CaNiSi (P21/c) by DFT-r2SCAN → EFG Vzz (Ca) -1.14 ×10²¹ V/m², Ca-site field-gradient asymmetry parameter 0.36, abs(CQ) for Ca 1.13 MHz, position of the highest-frequency peak in the calcium NQR spectrum 0.239 MHz, EFG Vzz (Ni) -2.06 ×10²¹ V/m², Ni-site field-gradient asymmetry parameter 0.77
C3H6N10O3 (P1), at 4 GPa by HSE06+D3(BJ) → computed band gap 2.09 eV
YAgOS (Pcca) by DFT-HSE06 → computed band gap 3.23 eV
LiBaP (P63/mmc) by HSE06 + SOC → intrinsic Seebeck coefficient at 900 K with DOS scattering 105 uV/K
Mg4Cu2Ga5 (P2/m) by DFT-r2SCAN → average net Bader charge per Mg atom 1.57 e, average net Bader charge per Cu atom -1.07 e, average net Bader charge per Ga atom -0.83 e
ordered GaTe0.75Se0.25 (P3m1), at 1.5 GPa by PET-OMat-S+D3(BJ) (machine-learned potential) → average volume per atom 27.2 Å³/atom
(011)-oriented CrP2O7 surface (P21) by DFT-r2SCAN (remark: may be polar) → surface energy per unit area 0.72 J/m2
CaMn8S16 (P-3m1) by r²SCAN+rVV10 → net magnetisation M of the isolated layer 26 μB per formula unit, single-layer thickness (outermost atoms, center to center) 9.31 angstrom, strain ε of the layer when freed from the bulk -0.4 %, layer-to-layer distance in the crystal 12.05 angstrom, d_min (interlayer, atom to atom) 3.41 angstrom
GaTiI4 (C2/m) by r²SCAN+U+rVV10 → average volume per atom 35.8 Å³/atom
Ba3SrZn2W2O12 (R3m), Sr vacancy, in the growth that favours it most by r²SCAN with HSE06 band edges (remark: further charges may be stable) → formation energy with the Fermi level at midgap 1.54 eV
(10-1)-oriented PdAu2F8 surface (P21/c), F-terminated, with AuF2 (out of AuF3), F (out of AuF3) and Pd beneath by DFT-r2SCAN → surface energy per unit area 0.34 J/m2
Bi2O3 (Fd-3m) by DFT-r2SCAN → static dielectric constant ε0 14.0 [observed: Bi2O3 (P21/c): static permittivity = 18.2 (298 K, at 2 MHz)]
MgSn3 (I4/mmm) by rev-vdW-DF2 (remark: doubtful) → density of electronic states g(E) within roughly 0.2 eV on either side of the Fermi level 0.537 states/eV per atom, mean Fermi velocity ⟨vF⟩ 9.649 10⁵ m/s
MnRuIrGa (F-43m) by DFT-r2SCAN → logarithmic derivative of the magnetic moment with respect to volume 0.76, bulk modulus (K) 232 GPa
RhSnSb (P21/c) by DFT-r2SCAN → antimony 5s occupation number per atom 1.6, antimony 5s band centre (filled states only, Fermi level at zero) -9.39 eV, antimony 5p occupation number per atom 3.2, antimony 5p band centre (filled states only, Fermi level at zero) -3.16 eV
(001)-oriented Ti3Nb2C4 surface (C2/m), 19.6 Å film by DFT-r2SCAN → mean nearest-neighbour (NN) spacing 2.101 angstrom, vertical distance between the film's topmost and bottommost nuclei 18.11 angstrom, shortest interatomic distance 2.033 angstrom
WS2/In2Se3-tet heterobilayer by r²SCAN+rVV10 → binding energy per unit area 14.66 meV/Å², interface spacing 3.464 angstrom, interface dipole 0.006 eV
Ag3AsSe4 (Pmn21) by r²SCAN+rVV10 and r²SCAN → mean polar LO phonon energy 15 meV
monoclinic TaAs2(100) contact on InSe(0001) (P-6m2) by r²SCAN+rVV10 with HSE06 band edges (remark: this method failed a lab check: a barrier's change between two metals on one substrate) → electron Schottky barrier -0.170 eV, hole Schottky barrier 1.27 eV
C10H14MnO12 (C2/c) by r²SCAN+U+rVV10 shifted to the HSE06 gap → direct-transition absorption onset at α = 1 × 10⁴ cm⁻¹ 3.96 eV, computed excess of the optical onset over the energy gap 0.11 eV, direct-transition absorption onset at α = 10 × 10⁴ cm⁻¹ 4.60 eV, α at 589 nm (direct transitions only) 0.00 per μm, ideal solar conversion efficiency of a 0.5 micron thick PV cell without phonon-assisted absorption 0.1 %
Mg4In3Ga2, (110) film, about 8 Å thick (on the ordered crystal's own axes), with Cd for the outermost In by DFT (LDA) → density of electronic states g(E) within roughly 0.2 eV on either side of the Fermi level 0.377 states/eV per atom
Cr2O3 (R-3c) by r²SCAN0 → bulk elastic modulus 253 GPa [observed: bulk modulus = 234 GPa (eskolaite, single crystal, 298 K, adiabatic)]
Cs2HgClBr3 (Immm), neutral Cs vacancy, 35-atom cell, from the pure elements by DFT-r2SCAN → defect formation energy 4.98 eV
MnCo2Ge (Fm-3m), at 10 GPa by HISS → frequency of the lowest Γ-point optical mode (negative values denote imaginary frequencies) 233.4 cm⁻¹
ScGeF7 (P21/m) by r²SCAN + SOC → valence-band spin splitting Δv 0.00 meV, coefficient α of the SOC-induced valence-band spin splitting 0.00 eV Å, spin-orbit-induced spin splitting in the conduction band 0.00 meV, k-linear conduction-band spin-splitting coefficient 0.00 eV Å
NiAl/c-BN(001) by DFT-r2SCAN → interface energy E_int 3.79 J/m2
Y6SbAs2Se3 (C2/m) by r²SCAN+rVV10 → ρλ along the worst axis 27.0 ×10⁻¹⁶ Ω m²
RbY(SO4)2 (P-3) by DFT-r2SCAN → closest S–O contact distance 1.45 angstrom, closest Y–O contact distance 2.24 angstrom, closest Rb–O contact distance 3.13 angstrom
Sc3Ru2 (I4/mmm) by DFT-r2SCAN (remark: metallic, and in good metals electrons carry most of the heat) → ratio of bulk modulus to shear modulus 2.12, longitudinal sound velocity 5.23 km s⁻¹, transverse acoustic velocity 2.82 km s⁻¹, average elastic wave velocity vm 3.14 km s⁻¹, TD 355 K, minimum lattice thermal conductivity 0.87 W/m·K
LaRhGa4SiGe (P4mm) by DFT-PBEsol → bulk elastic modulus 98 GPa
BeSiAsP (I212121), niobium dopant on a silicon site (Nb_Si), in the growth that favours it most by r²SCAN with HSE06 band edges → E_form at the VBM (q = +1) 2.02 eV, E_form at the VBM (q = 0) 2.58 eV, E_form at the VBM (q = -1) 3.91 eV, E_form at the VBM (q = -2) 6.37 eV
(010)-oriented IrSiSe surface (P21/c), Si-terminated, with Se beneath, from the bulk band edges by DFT-r2SCAN → CBM depth below vacuum 4.63 eV